compound	space group	method	remark	result
NdPO4	P6222	r2SCAN	without LO-TO splitting	highest zone-center phonon frequency 1105 cm-1
Th2Se5	Pbcn, #60	r2SCAN + spin-orbit coupling	-	valence spin splitting 0.00 meV; valence spin splitting coefficient α 0.00 eV Å; conduction spin splitting 0.00 meV; conduction spin splitting coefficient α 0.00 eV Å